## Rb2SiF6 (No. 225)
r2SCAN results
density: 3.50 g/cm³
energy above competing phases: -85 meV/atom
cohesive energy: 4.69 eV/atom
observed: density 3.332 g/cm³

## SrB2S4 (No. 161)
r2SCAN results
density: 2.52 g/cm³
energy above competing phases: 17 meV/atom
cohesive energy: 4.80 eV/atom

## Cs2CaZr2F12 (R-3m)
r2SCAN results
density: 3.55 g/cm³
cohesive energy: 5.37 eV/atom

## double perovskite IrFeLa2O6
r2SCAN results
density: 8.31 g/cm³
energy above competing phases: 19 meV/atom
cohesive energy: 6.19 eV/atom

## WPbO4 (No. 141)
r2SCAN results
density: 7.26 g/cm³
energy above competing phases: 53 meV/atom
cohesive energy: 5.72 eV/atom
observed: WPbO4 (I41/a): density 8.24 g/cm³

## CaCs2SiTe4 (No. 70)
r2SCAN+rVV10 results
density: 4.05 g/cm³
cohesive energy: 3.38 eV/atom

## AuCs2N3 (No. 123)
r2SCAN results
density: 4.93 g/cm³
cohesive energy: 3.42 eV/atom

## CaCO3·6H2O (No. 15)
r2SCAN+rVV10 results
density: 1.93 g/cm³
energy above competing phases: -4 meV/atom
cohesive energy: 4.14 eV/atom
observed: density 1.8 g/cm³ (ikaite)

## H2P2OF4 (No. 2)
r2SCAN+rVV10 results
density: 2.18 g/cm³
energy above competing phases: 89 meV/atom
cohesive energy: 3.84 eV/atom

## Co2CaSi2 (No. 139)
r2SCAN+rVV10 results
density: 4.86 g/cm³
energy above competing phases: -45 meV/atom
cohesive energy: 4.92 eV/atom
states at Fermi level: 0.32 per eV per atom

## GaHfScGe3 (No. 38)
r2SCAN results
density: 7.89 g/cm³
energy above competing phases: 25 meV/atom
cohesive energy: 4.68 eV/atom
states at Fermi level: 0.37 per eV per atom

## Be3N2 (No. 194)
PBE results
density: 2.66 g/cm³
energy above competing phases: 29 meV/atom
cohesive energy: 5.38 eV/atom
observed: density 2.71 g/cm³ (β, hexagonal, theoretical (X-ray) density)